Simulation summary

r2SCAN+rVV10 predicts that BaScPt (P4/nmm, #129) has a unit cell volume (Z = 2) of 183.9 Å³.
MACE-MPA-0 (machine-learned potential) predicts that BaPt$_2$In (P6$_3$/mmc, #194) has a unit cell volume (Z = 2) of 210.0 Å³.
r2SCAN+rVV10 gives Ag$_2$WS$_4$ (P$\bar{4}$2m, #111) a unit cell volume of 181.4 Å³ and a number of atoms in the cell of 7.
PBEsol predicts that CaTl$_2$I$_4$ (C2/m, #12) (remark: doubtful: the cell's symmetry or starting geometry may have kept it from a lower structure) has a unit cell volume of 565.5 Å³ and a number of formula units Z of 2.
PBEsol gives MgHf$_3$N$_4$ (Pm$\bar{3}$m, #221) a unit cell volume of 89.10 Å³ and a number of atoms in the cell of 8.
r2SCAN+rVV10 gives Sr$_2$IrSi (R3m, #160) a unit cell volume (hexagonal axes, Z = 3) of 372.1 Å³.
r2SCAN+rVV10 predicts that ZnTe$_5$ (Cmmm, #65) has a unit cell volume of 357.1 Å³ and a number of atoms in the cell of 12.
r2SCAN gives SrLaY2S4 (P2/m) a unit cell volume (8 atoms) of 187.8 Å³.
r2SCAN gives Ti$_2$Nb$_2$Ge$_3$ (R$\bar{3}$m, #166) a unit cell volume (hexagonal axes) of 379.0 Å³ and a number of formula units Z of 3.
PBE gives Suzuki-type Li$_6$FeCl$_8$ a unit cell volume of 1100 Å³ and a number of atoms in the cell of 60.
r2SCAN gives HfMnFe (Imma, #74) a unit cell volume (Z = 4) of 175.3 Å³.
PBEsol predicts that InGaAlN$_3$ (P3m1, #156) has a unit cell volume of 74.26 Å³ and a number of formula units Z of 1.
LDA gives SrPdSb (P$\bar{6}$m2, #187) a unit cell volume of 76.11 Å³ and a number of formula units Z of 1.
r2SCAN predicts that NiPb$_3$ (Pnma, #62) has a unit cell volume (16 atoms) of 410.6 Å³.
r2SCAN+rVV10 predicts that BaAs$_2$Te$_2$Se$_6$ (P$\bar{1}$, #2) has a unit cell volume (11 atoms) of 333.7 Å³.
PET-MAD-S 1.6 (machine-learned potential) gives WMo$_2$Si$_6$ (Fmmm, #69) a unit cell volume of 478.7 Å³ and a number of formula units Z of 4.
r2SCAN gives Pd$_4$Cd$_3$Ag$_2$ (Immm, #71) a unit cell volume (Z = 2) of 304.5 Å³.
PBEsol predicts that NiPt2Au9 (C2/m) has a unit cell volume of 387.5 Å³ and a number of formula units Z of 2.
PET-OMat-S (machine-learned potential) gives VIrGa (P$\bar{6}$2m, #189) a unit cell volume of 128.6 Å³, a number of formula units Z of 3 and a volume per atom of 14.29 Å³.
PBEsol predicts that RbI$_3$ (Pnma, #62) has a unit cell volume of 683.1 Å³ and a number of formula units Z of 4.
r2SCAN predicts that PdAgAu$_2$ (Fm$\bar{3}$m, #225) has a unit cell volume of 269.8 Å³ and a number of formula units Z of 4.
r2SCAN predicts that SC16 GaAs has a unit cell volume (16 atoms) of 337.3 Å³.
HSE03 gives Cu$_2$SnS$_3$ (Imm2, #44) a unit cell volume (Z = 2) of 244.8 Å³.
BLYP gives pyrite-type ZnS$_2$ a unit cell volume of 232.2 Å³ and a number of atoms in the cell of 12.
r2SCAN+rVV10 gives TcIn15Al16Sb31Te (Cm) a unit cell volume (128 atoms) of 4037 Å³.
r2SCAN predicts that SiC (Pbca, #61) has a unit cell volume of 337.0 Å³ and a number of atoms in the cell of 32.
r2SCAN gives Y$_3$CuO$_5$ (P$\bar{1}$, #2) a unit cell volume (Z = 4) of 536.0 Å³.
PBEsol gives Nb$_6$W (C2/m, #12) a unit cell volume (14 atoms) of 239.9 Å³.
r2SCAN gives Ni$_2$AgSn (Fm$\bar{3}$m, #225) a unit cell volume of 229.6 Å³ and a number of formula units Z of 4.
PBEsol gives Zr2WCr3 (R-3m) a unit cell volume (hexagonal axes, Z = 3) of 279.1 Å³ and a volume per atom of 15.51 Å³.
PBEsol gives SnCuSi$_2$O$_6$ (C2/c, #15) a unit cell volume (Z = 4) of 511.1 Å³ and a volume per atom of 12.78 Å³.
optB88-vdW predicts that Ca$_2$ZnN$_2$ (I4/mmm, #139) has a unit cell volume of 159.6 Å³ and a number of atoms in the cell of 10.